{"formula": "Cr(SH)S", "sg": "Pnma", "xc": "r²SCAN", "unit-cell volume (16 atoms) [Å³]": 242.4}
{"formula": "MgHg3S2Se2", "sg": "R3m", "xc": "HSE06", "cell volume V (hexagonal axes) [Å³]": 516.4, "number of formula units Z": 3}